First-principles data

According to r2SCAN, W₃Mo (Fm-3m) has a S_vib(50 K) of 7.2 J/(mol K), a S_vib(100 K) of 35.6 J/(mol K), a S_vib(200 K) of 88.0 J/(mol K), a S_vib(298 K) of 124.4 J/(mol K), a S_vib(600 K) of 191.6 J/(mol K) and a S_vib(1000 K) of 242.4 J/(mol K).